First-principles data

Formula, Symmetry, Method, Result
Ni4SnSiO8, F-43m, r²SCAN, conventional cell volume 571.7 Å³; number of atoms in the cell 56; volume per atom 10.21 Å³
Cu15Mg8Ge8NbTe32, I-4, r2SCAN+rVV10, conventional cell volume 3639 Å³; number of formula units Z 2
TaGe, Fdd2, r²SCAN, unit-cell volume 284.8 Å³; number of atoms in the cell 16
ScZr3C2S2, P3m1, r²SCAN, cell volume 123.7 Å³; number of formula units Z 1; volume per atom 15.46 Å³
SiZrO4, R-3m, PBEsol, unit cell volume (hexagonal axes) 168.6 Å³; number of atoms in the cell 18; volume per atom 9.365 Å³
C54 TiSi2, Fddd, PBE, cell volume (Z = 8) 339.9 Å³
Fe3Co4Pt5, Pmmm, PBE, volume of the unit cell 160.3 Å³; number of formula units Z 1; volume per atom 13.36 Å³
Zr6GeSb2, P-62c, r²SCAN, volume of the conventional unit cell (18 atoms) 396.9 Å³
Nb2Ru5GaB2, P4/mbm, r²SCAN, unit-cell volume 255.2 Å³; number of formula units Z 2; volume per atom 12.76 Å³
Al2ZrTi2Si2O13, P312, r²SCAN, unit cell volume (Z = 1) 226.2 Å³
Rb2PdF5, P4/mmm, HSE06, conventional cell volume 161.8 Å³; number of atoms in the cell 8
Ca23SnW7PoO48, P-1, r²SCAN, unit-cell volume (Z = 1) 1036 Å³
BaGaSnH, P3m1, r²SCAN, volume of the unit cell (4 atoms) 96.92 Å³
SnCu, R-3m, PET-OMat-S (machine-learned potential), "cell volume (hexagonal axes, 6 atoms) 114.8 Å³"
NiPt6Ag, P4/mmm, r²SCAN, unit cell volume (8 atoms) 119.7 Å³
Cu5Ni3, Cmmm, PBEsol, unit-cell volume 174.7 Å³; number of atoms in the cell 16
Pd2AgZn, P4/mmm, LDA, conventional cell volume (4 atoms) 56.86 Å³
BaCa2Ti3F18, Immm, PBEsol, volume of the unit cell 905.8 Å³; number of formula units Z 2; volume per atom 18.87 Å³
bismuth nickel oxide, R3c, r²SCAN, "unit cell volume (hexagonal axes, 30 atoms) 338.1 Å³"
Sc2MoSi2, C2/m, r²SCAN, unit cell volume 358.2 Å³; number of atoms in the cell 20
Th2Al3Si, P6/mmm, r²SCAN, unit cell volume 270.5 Å³; number of formula units Z 2; volume per atom 22.54 Å³
Ta2W2Mo, I4mm, PBE, conventional cell volume (Z = 2) 167.5 Å³
Pb5SnTe6, C2/m, PET-MAD-S 1.6 (machine-learned potential), unit cell volume (Z = 2) 833.2 Å³
alpha-cristobalite beryllium difluoride, -, SevenNet-l3i5+D3(BJ) (machine-learned potential), unit cell volume 136.5 Å³; number of atoms in the cell 12